Computed values

Crystal  Symmetry  Theory  Result
trigonal Pt₂Au  P3̄m1  DFT-PBEsol  cell volume (Z = 1) 46.93 Å³
cubic Na₃AgBr₄  Pm3̄m  optB86b-vdW  cell volume 203.2 Å³; number of atoms in the cell 8
triclinic Be₃₁InPTe₃₁  P1  DFT-r2SCAN  cell volume 1460 Å³; number of atoms in the cell 64
hexagonal Pd₂Te  P6₃/mmc  PET-MAD-S 1.6 (machine-learned potential)  cell volume 118.3 Å³; number of formula units Z 2
In3AlP4  I-42m  DFT-HSE06  cell volume 387.8 Å³; number of formula units Z 2; volume per atom 24.24 Å³
cubic Ti  Im3̄m  SevenNet-0 (machine-learned potential)  cell volume (2 atoms) 34.39 Å³; volume per atom 17.20 Å³
trigonal ScVTe₂  P3̄m1  r²SCAN+rVV10  cell volume 95.96 Å³; number of atoms in the cell 4
orthorhombic Au₃Cu₂  Fmmm  DFT-PBEsol  cell volume (Z = 4) 295.7 Å³; volume per atom 14.78 Å³
tetragonal Ag₂InSbO₅  P4mm  DFT-PBE  cell volume 135.4 Å³; number of atoms in the cell 9
trigonal GaAl₂Sb₃  P3m1  DFT-PBEsol  cell volume 174.6 Å³; number of atoms in the cell 6
WC-type NbN  P-6m2  PET-OMat-S (machine-learned potential)  cell volume 22.22 Å³; number of atoms in the cell 2; volume per atom 11.11 Å³
hexagonal RbAlPH  P6₃mc  mBEEF  cell volume (8 atoms) 176.7 Å³
monoclinic Cs₂Mg₂Po₃  C2/m  r²SCAN+rVV10  cell volume 597.0 Å³; number of formula units Z 2
tetragonal TiNbMo₆  P4/mmm  PET-OMat-S (machine-learned potential)  cell volume (8 atoms) 128.2 Å³
rhombohedral NbMo₃  R3̄m  MACE-MPA-0 (machine-learned potential)  cell volume (hexagonal axes) 195.4 Å³; number of atoms in the cell 12
CdBiAs  P3m1  rMS-RPBEl  cell volume (3 atoms) 79.49 Å³
tetragonal Cr₃MnSn₂  P4mm  rSCAN  cell volume (6 atoms) 83.78 Å³
monoclinic InGeBi  Cm  DFT-PBEsol  cell volume (Z = 2) 150.0 Å³
CrB-type NiB  -  WC  cell volume 63.41 Å³; number of formula units Z 4
monoclinic ordered CaHf₀.₅Zr₀.₅P₂  P2/m  DFT-PBEsol  cell volume (8 atoms) 162.4 Å³; volume per atom 20.30 Å³
rhombohedral ZnSiO₃  R32  DFT-PBE  cell volume (hexagonal axes, Z = 6) 275.9 Å³; volume per atom 9.196 Å³
tetragonal SrCdO₂  P4/mmm  MS-PBEl  cell volume (Z = 1) 65.69 Å³
ZnPtH6  R-3  DFT-PBEsol  cell volume (hexagonal axes, 24 atoms) 195.9 Å³
tetragonal TaMo₂  I4/mmm  DFT-r2SCAN  cell volume 97.92 Å³; number of formula units Z 2